DFT results

AlNi2Si2 (space group P-3m1) / r²SCAN / energy above the ground-state hull 97 meV/atom / cohesive energy 4.87 eV atom⁻¹ / DOS at the Fermi level 0.24 per eV per atom / bare Sommerfeld coefficient 2.80 mJ/(mol K²) / mass density 5.32 g/cm^3
RhPuH3 (space group Pm-3m) / r²SCAN / energy above the ground-state hull 14 meV/atom / cohesive energy 3.64 eV atom⁻¹ / DOS at the Fermi level 0.69 per eV per atom / bare Sommerfeld coefficient 8.15 mJ/(mol K²) / mass density 11.35 g/cm^3 / formation energy with SOC -0.485 eV atom⁻¹
Mg3Sr2Si4 (space group C2/m) / r²SCAN / energy above the ground-state hull 2 meV/atom / cohesive energy 3.44 eV atom⁻¹ / DOS at the Fermi level 0.28 per eV per atom / bare Sommerfeld coefficient 5.85 mJ/(mol K²) / mass density 2.93 g/cm^3
Pt6CoFe3 (space group P21/m) / r²SCAN / energy above the ground-state hull 47 meV/atom / cohesive energy 5.54 eV atom⁻¹ / DOS at the Fermi level 0.51 per eV per atom / bare Sommerfeld coefficient 12.1 mJ/(mol K²) / mass density 16.39 g/cm^3 / formation energy with SOC -0.241 eV atom⁻¹